Computed values

PBEsol+D3(BJ) gives the indium gallium aluminum phosphide InGaAlP3 (Cm) a volume of the unit cell (Z = 2) of 260.0 Å³.
DFT (PBEsol) gives cubic perovskite CaVO3 a volume of the unit cell of 53.51 Å³ and a number of formula units Z of 1.
SevenNet-l3i5+D3(BJ) (machine-learned potential) gives Ge2SnSi3N8 (Pm) a volume of the unit cell of 167.0 Å³ and a number of formula units Z of 1.
PET-OMat-S+D3(BJ) (machine-learned potential) gives TiS3 (P21/m) a volume of the unit cell of 140.9 Å³ and a number of formula units Z of 2.
DFT (PBEsol) gives Ru4GeSi3 (R3) a volume of the unit cell (hexagonal axes) of 316.7 Å³ and a number of formula units Z of 3.
r2SCAN meta-GGA gives Cs2NiIClBr2 (Pm) a volume of the unit cell of 295.5 Å³, a number of formula units Z of 1 and a volume per atom of 42.21 Å³.
rigid-ion Morse (force field) predicts that the barium titanium oxide Ba3TiO5 (I4/mcm) has a volume of the unit cell of 648.1 Å³ and a number of formula units Z of 4.
r2SCAN meta-GGA predicts that the lutetium nickel germanide LuNiGe2 (Immm) has a volume of the unit cell of 538.2 Å³, a number of formula units Z of 8 and a volume per atom of 16.82 Å³.
optB88-vdW predicts that Hf2OSe (R3m) has a volume of the unit cell (hexagonal axes, Z = 3) of 185.9 Å³.
r2SCAN meta-GGA gives the hafnium tungsten carbide HfW4C5 (P6_3/mmc) a volume of the unit cell (20 atoms) of 214.4 Å³ and a volume per atom of 10.72 Å³.
r2SCAN meta-GGA gives lithium iron nitride (Li3FeN2) (Pmma) a volume of the unit cell of 106.6 Å³, a number of formula units Z of 2 and a volume per atom of 8.880 Å³.
MACE-MPA-0 (machine-learned potential) predicts that Cd2Sc2O5 (R3m) has a volume of the unit cell (hexagonal axes, 27 atoms) of 386.3 Å³ and a volume per atom of 14.31 Å³.
vdW-DF-cx gives the lead cadmium oxide PbCdO2 (Pmma) (remark: doubtful: it relaxed to a cell whose proportions differ from the given one's by over 8%) a volume of the unit cell of 124.3 Å³ and a number of atoms in the cell of 8.
DFT (PBEsol) predicts that the iron nickel silicide Fe5Ni4Si3 (Imm2) has a volume of the unit cell of 259.2 Å³, a number of formula units Z of 2 and a volume per atom of 10.80 Å³.
r2SCAN meta-GGA gives CuTi(PO4)2 (P2_1/m) a volume of the unit cell (24 atoms) of 281.8 Å³.
r2SCAN+U predicts that the lithium cobalt iron oxide Li4CoFe3O8 (C2) has a volume of the unit cell of 366.4 Å³ and a number of atoms in the cell of 32.
r2SCAN meta-GGA gives Gd2AsF3 (P-3m1) a volume of the unit cell (6 atoms) of 94.20 Å³.
r2SCAN meta-GGA predicts that C15 ZrMo2 has a volume of the unit cell (Z = 8) of 437.5 Å³.
DFT (PBE) gives PtCu5Al2 intermetallic (R-3m) a volume of the unit cell (hexagonal axes) of 312.4 Å³ and a number of atoms in the cell of 24.
r2SCAN+SOC predicts that the calcium osmium hydride Ca2OsH6 (Fm-3m) has a volume of the unit cell (36 atoms) of 376.7 Å³ and a volume per atom of 10.46 Å³.
DFT (PBE) gives the rubidium uranium sulfide RbUS2 (R-3m) a volume of the unit cell (hexagonal axes) of 334.6 Å³ and a number of atoms in the cell of 12.
SevenNet-0 (machine-learned potential) predicts that MgPt2Zn2Ga2 intermetallic (R-3m) has a volume of the unit cell (hexagonal axes, Z = 3) of 343.3 Å³.
r2SCAN+rVV10, at 300 K with vibrations predicts that rock-salt NaBr (Fm-3m) has a volume of the unit cell (Z = 4) of 212.2 Å³.
mBEEF gives Zr2MoN (Immm) a volume of the unit cell (Z = 2) of 132.4 Å³.
rVV10+SOC predicts that ThGa intermetallic (Pm-3m) has a volume of the unit cell (Z = 1) of 51.93 Å³.
SevenNet-0 (machine-learned potential) gives magnesium gallium selenide (MgGa2Se4) (Cmcm) a volume of the unit cell (28 atoms) of 599.5 Å³.
r2SCAN meta-GGA predicts that YTi2Co3 (P4/mmm) has a volume of the unit cell of 87.19 Å³ and a number of atoms in the cell of 6.
r2SCAN meta-GGA gives wurtzite InAs (P63mc) a volume of the unit cell (Z = 2) of 113.4 Å³ and a volume per atom of 28.35 Å³.
EAM (force field) gives PtNiCuAl2 intermetallic (Cm) a volume of the unit cell of 146.4 Å³ and a number of formula units Z of 2.
r2SCAN+U+rVV10 gives Rb3K3NiBr8 (R-3m) a volume of the unit cell (hexagonal axes, 45 atoms) of 1695 Å³.
DFT (PBE) predicts that rock-salt hafnium nitride (Fm-3m) has a volume of the unit cell of 94.00 Å³ and a number of formula units Z of 4.
DFT (PBE) predicts that the barium zinc nitride Ba2ZnN2 (I4/mmm) has a volume of the unit cell (Z = 2) of 229.4 Å³ and a volume per atom of 22.94 Å³.